First-principles data

[DFT (r2SCAN)] antiperovskite Lu3InN (space group Pm-3m): λ = 0.223, 300 K electron mean free path = 9.806 nm
[DFT (r2SCAN)] HfTiGeSi3 (space group C2): λ = 0.359, 300 K electron mean free path = 10.57 nm
[DFT (r2SCAN)] CaLuZn4 (space group F-43m): λ = 0.369, 300 K electron mean free path = 8.047 nm